Compound, Space group, Case, Theory, Remark, Result
Ba2GeTe5, No. 8, -, r2SCAN+rVV10, -, formation energy -1.03 eV per atom
RbAgAc2F8, No. 47, -, r2SCAN meta-GGA, -, "electrons per atom (filled shells, Ac 5f) 0.4; band centre from the valence band top (filled shells, Ac 5f) -3.05 eV; electrons per atom (filled shells, F 2p) 5.5; band centre from the valence band top (filled shells, F 2p) -2.96 eV"
Ti4Mn3Ru, No. 47, -, r2SCAN meta-GGA, -, bulk modulus 109 GPa
K4NaMg3F12, No. 229, -, HSE06 hybrid DFT, -, sizes of the largest moments within atomic spheres (F) 0.10 μB
MnPt6Al5, C2/m, -, r2SCAN meta-GGA, -, shear modulus 58.7 GPa; Young's modulus 160 GPa; Poisson ratio 0.36; density 13 g/cm³; hydrostatic bulk modulus 195 GPa; universal anisotropy index 2.7
Al0.9375Ga0.0625P0.4375Sb0.5625/Cd0.5Mg0.5S0.9375Te0.0625 heterojunction (substrate: InP(110)), -, -, HSE06 + spin-orbit coupling, this method failed a lab check: barrier for electrons, electron barrier from the first layer into the second -0.456 eV
stannite CuZn2InSe4, -, -, r2SCAN meta-GGA, without LO-TO splitting, highest zone-center phonon frequency 220 cm⁻¹
"CaTiO3 (010)/CdP2 (110) junction, coincidence cell 3", -, -, r2SCAN+rVV10, -, work of separation 0.725 J/m²; shortest distance across 2.33 Å; interface dipole -0.0463 eV
ThCr2Si2-type SmIr2Si2, -, -, r2SCAN meta-GGA, -, states at the Fermi level per eV per atom of its element (Sm 5d) 0.63; states at the Fermi level per eV per atom of its element (Ir 5d) 0.32; states at the Fermi level per eV per atom of its element (Si 3p) 0.20
Ca3Rh6Ge5, No. 59, -, r2SCAN meta-GGA, -, states at the Fermi level 0.33 per eV per atom
TlAlMo2O8 (thallium aluminum molybdate), No. 164, -, revTPSS, doubtful: it includes the strain energy of another functional's geometry, formation energy -2.01 eV per atom
CH10AlFN2O6P2, No. 63, "O vacancy defect (Vac_O), site 16h at 0.08 0.16 0.57", r2SCAN+rVV10 with HSE06 band edges, further charges may be stable, zero phonon line (electron capture at charge +1) 4.58 eV; relaxation energy (electron capture at charge +1) 1.73 eV; mean phonon energy (electron capture at charge +1) 92 meV; classical barrier to nonradiative capture (electron capture at charge +1) 1.17 eV; emission peak if radiative (electron capture at charge +1) 2.85 eV; emission width at 300 K (electron capture at charge +1) 0.97 eV
Ti2Co, No. 227, -, PBEsol+DMFT at 600 K with a fixed double counting, -, "magnetic ions' share of the states at the poorer edge of the gap by DMFT, taken as 0 if there is no gap or a wide band sets it 0.00 %"
Pd2Pt2Sn, C2/m, -, r2SCAN meta-GGA, -, "electrons per atom (filled shells, Sn 5p) 2.6; band centre from the Fermi level (filled shells, Sn 5p) -4.60 eV"
Ni5Al, No. 12, -, r2SCAN meta-GGA, -, states at the Fermi level per eV per atom of its element (Ni 3d) 0.89; states at the Fermi level per eV per atom of its element (Al 3p) 0.17
ScIrSn, No. 189, "(10-10) surface plane, 19.5 Å film", r2SCAN meta-GGA, -, work function 4.10 eV
Zr6NiZn5, Immm, -, r2SCAN meta-GGA, -, plasma frequency 1.85 eV; rms Fermi velocity 2.79 ×10⁵ m/s; resistivity times mean free path 43.0 ×10⁻¹⁶ Ω m²; lowest plasma frequency 1.73 eV; highest plasma frequency 1.92 eV; resistivity times mean free path along best axis 39.2 ×10⁻¹⁶ Ω m²
cubic yttrium sesquioxide, No. 206, vacancy–Si complex (Vac_O–Si_Y), r2SCAN meta-GGA, -, binding energy (positive if they attract) (Si_Y(+1) + v_O(+2) → Si_Y–v_O(+3)) 0.82 eV; binding energy (positive if they attract) (Si_Y(+1) + v_O(+1) → Si_Y–v_O(+2)) 0.52 eV; binding energy (positive if they attract) (Si_Y(+1) + v_O(0) → Si_Y–v_O(+1)) 0.77 eV; binding energy (positive if they attract) (Si_Y(-1) + v_O(0) → Si_Y–v_O(-1)) 1.04 eV
Rb2UOs3O12, No. 5, 189Os Mössbauer spectroscopy, r2SCAN meta-GGA, -, mean isomer shift against a source of ¹⁸⁹Ir -0.36 mm/s
C4H16I4N2O2Pb, No. 14, "(0 0 1) surface plane, outermost layer I (out of HI), subsurface H, H (out of HI) and H", r2SCAN+rVV10, -, tensile surface stress averaged over directions 0.0 N/m
V2CSb, No. 194, +1.5% biaxial strain in the (0001) plane, HISS+SOC, -, density of states within about 0.2 eV of the Fermi level 0.526 states/eV per atom
La2Cu2O5, C2/m, -, HSE06 hybrid DFT, -, sizes of the largest moments within atomic spheres (Cu) 0.65 μB
MgAgCl3, P-31m, +1.2% biaxial strain in the (11-20) plane, DFT (PBEsol), -, lowest optical phonon at the zone centre (negative if imaginary) 35.48 cm⁻¹; mean electronic relative permittivity 3.505; long-wavelength refractive index (mean over directions) 1.872
CaPO3F·2H2O, No. 2, -, HSE06 hybrid DFT, -, electronic permittivity 2.30; refractive index 1.52; birefringence 0.041; reflectance below the gap 0.042; electronic polarisability 8.56 Å³ per formula unit